Computed values

formula & symmetry & method & remark & formation energy [eV/atom] \\
\hline
tetragonal intermetallic Nb₆Mo₄CoRu & No. 139 & HSE & - & -0.21 \\
Mg2Ru2P & P4/mbm & vdW-DF-cx & doubtful: it includes the strain energy of another functional's geometry & -0.37 \\
monoclinic calcium scandium oxide Ca₂Sc₂O₅ & No. 12 & r²SCAN & - & -3.54 \\
trigonal strontium indium vanadium fluoride SrInVF₆ & No. 149 & HSE & - & -3.20 \\
cubic intermetallic Ce₃Pd₃Bi₄ & No. 220 & revTPSS & - & -0.80 \\
orthorhombic Sr₂YScPt₄Zn₂ & No. 21 & GGA-PBEsol & - & -0.82 \\
Li8Mn8Ga9SbTe24 & I-4m2 & HSE & - & -0.71 \\
tetragonal cesium sulfide Cs₂S₂ & No. 92 & r2SCAN+rVV10 & - & -1.15 \\
monoclinic CuHP₂O₆ & No. 15 & r2SCAN+rVV10 & - & -1.80 \\
monoclinic lithium calcium indium nitride LiCaInN₂ & No. 14 & r²SCAN & - & -0.61 \\
rhombohedral potassium copper fluoride KCuF₆ & No. 148 & r2SCAN+D3(BJ) & doubtful: it includes the strain energy of another functional's geometry & -1.55 \\
orthorhombic Cs₄BiAsSb₄ & No. 42 & r²SCAN & - & -0.51 \\
LiCu6In3Hf2O12 & P-31m & r²SCAN & - & -1.82 \\
CrB-type ScGa & - & r²SCAN & - & -0.68 \\
monoclinic calcium nickel copper carbide Ca₄Ni₂CuC₅ & No. 12 & r²SCAN & - & -0.23 \\
hexagonal tungsten hafnium molybdenum sulfide WHfMo₂S₈ & No. 187 & r2SCAN+D3(BJ)-ATM & - & -1.13 \\